First-principles data

Crystal & Space group & Theory & Result \\
\hline
ZrV2O7 & Pa-3 & r²SCAN & Fröhlich polaron constant α of conduction electrons 2.82; binding energy of the electron polaron 215 meV; electron-polaron mass m_pol 1.7 m₀; mean polar LO phonon energy 73 meV \\
RhSF & P3m1 & r2SCAN+rVV10 and r2SCAN & Fröhlich polaron constant α of conduction electrons 0.903; binding energy of the electron polaron 37 meV; electron-polaron mass m_pol 1.9 m₀; hole Fröhlich coupling constant 0.777; hole-polaron binding energy E_b 32 meV; hole effective mass including the polaron correction 1.3 m₀ \\
Ag2SO4 & I-42m & r²SCAN & Fröhlich polaron constant α of conduction electrons 3.96; binding energy of the electron polaron 107 meV; electron-polaron mass m_pol 1.2 m₀; hole Fröhlich coupling constant 6.04; mean polar LO phonon energy 26 meV \\
InTaO4 & I41md & r²SCAN & Fröhlich polaron constant α of conduction electrons 2.36; binding energy of the electron polaron 179 meV; electron-polaron mass m_pol 1.3 m₀; hole Fröhlich coupling constant 3.77; hole-polaron binding energy E_b 292 meV; hole effective mass including the polaron correction 5.1 m₀ \\
Ti(PO4)F & C2/c & r²SCAN & Fröhlich polaron constant α of conduction electrons 4.31; binding energy of the electron polaron 411 meV; hole Fröhlich coupling constant 6.40; mean polar LO phonon energy 89 meV \\
LiInP2O7 & P21 & r²SCAN & Fröhlich polaron constant α of conduction electrons 2.45; binding energy of the electron polaron 173 meV; electron-polaron mass m_pol 0.89 m₀; mean polar LO phonon energy 68 meV \\
AgCd2GaS4 & I-42m & r²SCAN & Fröhlich polaron constant α of conduction electrons 0.513; binding energy of the electron polaron 18 meV; electron-polaron mass m_pol 0.18 m₀; hole Fröhlich coupling constant 1.29; hole-polaron binding energy E_b 46 meV; mean polar LO phonon energy 35 meV \\
BaAgB3S6 & Cc & r²SCAN & Fröhlich polaron constant α of conduction electrons 3.19; binding energy of the electron polaron 76 meV; electron-polaron mass m_pol 3.7 m₀; hole Fröhlich coupling constant 2.82; hole-polaron binding energy E_b 67 meV; hole effective mass including the polaron correction 2.7 m₀ \\